Q: What does r2SCAN + SOC give for p-type carriers in monoclinic CaYCuTe$_3$ (space group P2$_1$/m, monoclinic) (remark: The undoped crystal's own electrons and holes change the coefficient by 10 μV/K or more up to 10¹⁸ per cm³ at 600 K and up to 10¹⁹ at 900 K, and the second set's often at heavier doping and lower temperature too. Those values, of which some even have their sign reversed, hang on the gap, and on giving electrons and holes the same relaxation time. r2SCAN usually makes a gap too narrow. HSE06 gives these bands a gap of 0.92 eV)?
A: The (PF/τ)_max (300 K) is 6.8 ×10¹⁰ W/(m K² s), the (PF/τ)_max (600 K) is 15 ×10¹⁰ W/(m K² s) and the (PF/τ)_max (900 K) is 21 ×10¹⁰ W/(m K² s).

Task: estimate the r²SCAN result for Mn3Pt4Ga (space group I4/mmm).
Answer: heat of formation -0.73 eV per atom

Task: estimate the r²SCAN result for orthorhombic Sr$_2$GaCmO$_5$ (space group Fmmm, orthorhombic).
Answer: principal EFG component V$_{zz}$ at the Ga site -4.73 ×10²¹ V/m², η$_Q$(Ga) 0.33, size of the Ga NMR quadrupolar coupling C$_Q$ 19.6 MHz and highest Ga NQR frequency 9.96 MHz

Q: What does r²SCAN give for cubic Fe$_2$IrAl (space group F-43m, cubic)?
A: The real dielectric function ε$_1$(633 nm) is -2.4 and the imaginary permittivity ε″ at 633 nm is 31.

Task: estimate the r2SCAN+rVV10 result for rhombohedral SnGeO$_3$ (space group R-3, rhombohedral) (remark: without LO-TO splitting).
Answer: ω$_{max}$(Γ) 730 cm⁻¹

Task: estimate the r2SCAN with HSE06 band edges result for a Cu self-interstitial (Cu$_\text{i}$) in monoclinic Sr$_4$Cu$_2$O$_7$ (space group P2$_1$/c, monoclinic) (equilibrated with the crystal's decomposition phases) (remark: further charges may be stable).
Answer: defect formation energy ΔH$_D$,q (q = +1, E$_F$ = E$_V$) 0.95 eV

Q: What does r²SCAN give for Y2CuO4 (space group Cmce)?
A: The hole eff. mass (c direction) is 0.46 mₑ and the b-axis hole mass m$_h$,b is 0.50 mₑ.

Q: What does HSE06 give for orthorhombic Ba$_5$In$_4$Te$_4$Se$_7$ (space group Imm2, orthorhombic)?
A: The computed band gap is 1.83 eV.

Q: What does r²SCAN give for Y2GaGe2 (space group Immm)?
A: The crystallographic density D$_x$ is 6.06 g/cm^3, the energy relative to the most stable decomposition products is 37 meV atom⁻¹, the cohesive energy E$_c$ is 4.57 eV per atom and the DOS at the Fermi level is 0.44 per eV per atom.

Q: What does r²SCAN give for Ag6GaAl5 (space group C2/m)?
A: The DOS at the Fermi level is 0.29 per eV per atom.

Q: What does r²SCAN give for D019 WIr3 (space group P63/mmc)?
A: The computed band gap is 0.00 eV.

Q: What does r²SCAN give for tetragonal Zr$_2$PdGe$_2$ (space group P4/mbm, tetragonal)?
A: The average net Bader charge per Zr atom is 1.47 e, the average net Bader charge per Pd atom is -0.93 e and the average net Bader charge per Ge atom is -1.01 e.

Q: What does r²SCAN give for Zr5AgGe3 (space group P63/mcm)?
A: The heat of formation is -0.68 eV per atom.

Q: What does r²SCAN give for cubic AgRh$_2$S$_4$ (space group Fd-3m, cubic)?
A: The volume-specific absorption cross-section σ$_{abs}$/V of a small sphere in H₂O (400–700 nm) is 11 μm²/μm³ and the volume-specific absorption cross-section σ$_{abs}$/V of a small sphere in H₂O (700–1350 nm) is 4.1 μm²/μm³.

Task: estimate the r²SCAN result for tetragonal NbPd$_6$Au (space group P4/mmm, tetragonal).
Answer: principal EFG component V$_{zz}$ at the Nb site -1.23 ×10²¹ V/m², η$_Q$(Nb) 0.00, size of the Nb NMR quadrupolar coupling C$_Q$ 9.51 MHz and highest Nb NQR frequency 1.59 MHz

Task: estimate the r²SCAN result for cubic Fe$_2$Pt$_6$B (space group Fm-3m, cubic).
Answer: heat of formation -0.26 eV per atom

Task: estimate the r²SCAN result for Sc6SnSe3S2 (space group C2/m).
Answer: nearest-neighbour Sc–S distance 2.57 Å, nearest-neighbour Sc–Se distance 2.68 Å and nearest-neighbour Sc–Sn distance 2.78 Å

Q: What does r2SCAN+D3(BJ) give for Sb2SSeTe (space group P21/m)?
A: The lowest optical-branch frequency at the BZ center (negative for an imaginary mode) is 27.39 cm⁻¹.

Q: What does r2SCAN+rVV10 give for a-Ga$_{24}$Se$_{76}$ (remark: a learned potential made the glass)?
A: The mass density ρ$_m$ is 4.47 g/cm^3.

Q: What does r2SCAN+rVV10 give for K2SnCl6 (space group P21/c)?
A: The elastic stiffness constant C$_{11}$ is 24.7 GPa, the elastic stiffness constant C$_{12}$ is 10.5 GPa, the elastic stiffness constant C$_{13}$ is 16.5 GPa, the elastic stiffness constant C$_{22}$ is 21.5 GPa, the elastic stiffness constant C$_{23}$ is 13.1 GPa and the elastic stiffness constant C$_{33}$ is 24.7 GPa.

Task: estimate the r2SCAN with HSE06 band edges result for an O self-interstitial (O$_\text{i}$) in rhombohedral LuBi$_3$O$_6$ (space group R-3, rhombohedral) (under the most favorable growth conditions for the defect) (remark: further charges may be stable).
Answer: ΔH$_f$ (E$_F$ = E$_{VBM}$ + E$_g$/2) -0.04 eV

Task: estimate the r2SCAN+U+rVV10 result for rokühnite (FeCl$_2$·2H$_2$O).
Answer: elastic stiffness constant C$_{46}$ 5.7 GPa

Task: estimate the r²SCAN result for Pt2Mo-type MoNi$_2$ (biaxially strained by -1.5% in the (001) plane) (remark: without LO-TO splitting).
Answer: ω$_{max}$(Γ) 272 cm⁻¹

Task: estimate the r²SCAN result for tetragonal Cu$_4$HfSe$_4$ (space group I-42m, tetragonal).
Answer: density-of-states mass of conduction electrons 0.34 mₑ, conduction band effective density of states N$_c$ at 300 K 5e+18 cm⁻³, energy offset of the second conduction band from the first 0.53 eV, hole eff. mass 1.3 mₑ, hole density-of-states effective mass 2.7 mₑ and 300 K effective density of valence-band states N$_V$ 1.1e+20 cm⁻³